r²SCAN run on ScRbO₂ (P6₃/mmc) finished: shear modulus G = 63.0 GPa, modulus of elasticity = 158 GPa, Poisson's ratio = 0.25, ρ = 4.61 g cm⁻³, B = 106 GPa, universal elastic anisotropy (A_U) = 0.68
r²SCAN run on Ta₂SiC (P6₃/mmc) finished: shear modulus G = 121 GPa, modulus of elasticity = 310 GPa, Poisson's ratio = 0.28, ρ = 12.2 g cm⁻³, B = 235 GPa, universal elastic anisotropy (A_U) = 1.3
r²SCAN run on Ti2Mo5 (R-3m) finished: shear modulus G = 73.5 GPa, modulus of elasticity = 198 GPa, Poisson's ratio = 0.35, ρ = 8.74 g cm⁻³, B = 220 GPa, universal elastic anisotropy (A_U) = 0.78
r²SCAN+U run on inverse spinel cobalt gallate (Imma) finished: shear modulus G = 87.2 GPa, modulus of elasticity = 229 GPa, Poisson's ratio = 0.31, ρ = 6.06 g cm⁻³, B = 205 GPa, universal elastic anisotropy (A_U) = 0.36
r²SCAN run on SnBiF₅ (Cm) finished: shear modulus G = 13.7 GPa, modulus of elasticity = 34.9 GPa, Poisson's ratio = 0.27, ρ = 6.45 g cm⁻³, B = 22.8 GPa, universal elastic anisotropy (A_U) = 4.9
r²SCAN run on Ga₄Co₃Fe (P4/mmm) finished: shear modulus G = 84.4 GPa, modulus of elasticity = 215 GPa, Poisson's ratio = 0.28, ρ = 8.88 g cm⁻³, B = 159 GPa, universal elastic anisotropy (A_U) = 0.39
r²SCAN run on CoNbGe (Pnma) finished: shear modulus G = 107 GPa, modulus of elasticity = 270 GPa, Poisson's ratio = 0.26, ρ = 8.89 g cm⁻³, B = 189 GPa, universal elastic anisotropy (A_U) = 0.22
r²SCAN run on AlCo₄Fe₂Ge (P4/mmm) finished: shear modulus G = 114 GPa, modulus of elasticity = 289 GPa
r²SCAN run on alpha-manganese selenide finished: shear modulus G = 41 GPa, modulus of elasticity = 103 GPa
r²SCAN run on Ni₆Fe₅Ge (Immm) finished: shear modulus G = 79 GPa, modulus of elasticity = 208 GPa
r²SCAN run on VTi₃Ge₂C₂ (P3m1) finished: shear modulus G = 116 GPa, modulus of elasticity = 284 GPa, Poisson's ratio = 0.22, ρ = 5.86 g cm⁻³, B = 172 GPa, universal elastic anisotropy (A_U) = 0.13
r²SCAN run on Ir₂Zr₂Ca (P4/mbm) finished: shear modulus G = 39 GPa, modulus of elasticity = 107 GPa